We ran vdW-DF-cx on Cu₃NbSe₄ (space group P4̄2m, #111) and found that its cell volume (8 atoms) is 169.0 Å³. We ran GGA-PBE on Co₅Pt (space group P6̄2m, #189) and found that its cell volume (6 atoms) is 70.68 Å³. We ran r²SCAN on Au₃Cd₂AsO₆ (space group C2/m, #12) and found that its cell volume (24 atoms) is 338.0 Å³. When W₂TaVC₄ (space group R3̄m, #166) is calculated with GGA-PBEsol, the cell volume (hexagonal axes, 24 atoms) is 241.4 Å³. When FeAu4 (space group R-3m) is calculated with MACE-MPA-0 (machine-learned potential), the cell volume (hexagonal axes, 15 atoms) is 256.5 Å³. We ran r²SCAN on CrMo₃C₂N₂ (space group P3m1, #156) and found that its cell volume is 77.34 Å³, its number of atoms in the cell is 8 and its volume per atom is 9.667 Å³. When cubic perovskite SrCrO₃ (space group Pm3̄m, #221) is calculated with r2SCAN+U, the cell volume is 55.65 Å³ and the number of atoms in the cell is 5. We ran GGA-PBEsol on ScZnAlO₄ (space group R3m, #160) and found that its cell volume (hexagonal axes, 21 atoms) is 236.9 Å³ and its volume per atom is 11.28 Å³. We ran GFN1-xTB (tight binding) on BeTe (space group Fm3̄m, #225) and found that its cell volume (Z = 4) is 139.3 Å³ and its volume per atom is 17.41 Å³. When RbAgMgI4 (space group I222) is calculated with r2SCAN+rVV10, the cell volume (14 atoms) is 561.3 Å³ and the volume per atom is 40.09 Å³. We ran MACE-MPA-0 (machine-learned potential) on LaRhSi₂ (space group Cmcm, #63) and found that its cell volume (Z = 4) is 312.3 Å³. We ran r2SCAN+rVV10 on K2SrO2 (space group P-3m1) and found that its cell volume (Z = 1) is 97.25 Å³. We ran GGA-PBE on ordered InP₀.₂₅As₀.₅Sb₀.₂₅ (space group I4̄2m, #121) and found that its cell volume is 482.9 Å³ and its number of atoms in the cell is 16. When K₃Sc₂V₃O₁₂ (space group P2₁3, #198) is calculated with r²SCAN, the cell volume is 1266 Å³ and the number of atoms in the cell is 80. When Ti₃Ta₂Ge₃ (space group P6₃/mcm, #193) is calculated with r²SCAN, the cell volume (16 atoms) is 266.7 Å³. When MnNi₆Sn (space group P4/mmm, #123) is calculated with r²SCAN, the cell volume (8 atoms) is 95.42 Å³. We ran r²SCAN on MgNiCuSn (space group F4̄3m, #216) and found that its cell volume (Z = 4) is 239.2 Å³. We ran PET-OMAD-S+D3(BJ) (machine-learned potential) on AgIn3Sb2Te2 (space group P-4m2) and found that its cell volume is 260.7 Å³ and its number of formula units Z is 1. When ZnSb₂ (space group Pa3̄, #205) is calculated with GGA-PBE, the cell volume (12 atoms) is 305.5 Å³. When CH₇P₇S₄ (space group Pc, #7) is calculated with rVV10, the cell volume is 678.6 Å³ and the number of atoms in the cell is 38. When ordered MgMnS₁.₅Te₀.₅ (space group Pm, #6) is calculated with HSEsol, the cell volume (8 atoms) is 170.5 Å³. We ran r²SCAN on Ba3Lu2O7 (space group I4/mmm) and found that its cell volume (Z = 2) is 400.6 Å³ and its volume per atom is 16.69 Å³. When MgZnSnO4 (space group P4122) is calculated with HSE, the cell volume is 320.9 Å³ and the number of formula units Z is 4. We ran GGA-PBEsol on RhSbSe (space group P2₁3, #198) and found that its cell volume is 234.4 Å³, its number of atoms in the cell is 12 and its volume per atom is 19.53 Å³. When W₂P (space group I4₁/amd, #141) is calculated with PET-OMat-S (machine-learned potential), the cell volume (Z = 4) is 191.4 Å³. We ran LDA on MgGaAlO₄ (space group Imma, #74) and found that its cell volume is 274.5 Å³ and its number of atoms in the cell is 28. When Co₅Ni₃Fe₂ (space group Amm2, #38) is calculated with SevenNet-0 (machine-learned potential), the cell volume is 216.3 Å³, the number of formula units Z is 2 and the volume per atom is 10.82 Å³. We ran HSE on Zr₃SeS (space group Cmcm, #63) and found that its cell volume is 417.9 Å³ and its number of atoms in the cell is 20. We ran r2SCAN+D3 on rock-salt HfN and found that its cell volume is 91.84 Å³ and its number of atoms in the cell is 8. When LaRuRh₂Ga₄ (space group R3̄m, #166) is calculated with r²SCAN, the cell volume (hexagonal axes) is 415.0 Å³ and the number of atoms in the cell is 24. We ran MACE-MPA-0 (machine-learned potential) on NdAuPb (space group P6₃mc, #186) and found that its cell volume (6 atoms) is 159.0 Å³ and its volume per atom is 26.50 Å³. When Sc₂CuAl₃ (space group Cm, #8) is calculated with GGA-PBEsol, the cell volume is 207.2 Å³ and the number of atoms in the cell is 12.